With r²SCAN, we obtain for fluorite-type strontium bromide a cell volume of 405.6 Å³, a number of atoms in the cell of 12 and a volume per atom of 33.80 Å³. With r²SCAN, we obtain for CaRh4Ge6 (I-42m) a unit-cell volume of 385.0 Å³, a number of formula units Z of 2 and a volume per atom of 17.50 Å³.